We ran DFT-r2SCAN on monoclinic Ca2GeAs2 (space group P2_1/c, No. 14) and found that its Ge-site Vzz is 12.3 ×10²¹ V/m², its Ge-site field-gradient asymmetry parameter is 0.60, its absolute value of the nuclear quadrupole coupling constant of germanium is 58.4 MHz and its highest nuclear quadrupole resonance frequency of germanium is 9.44 MHz.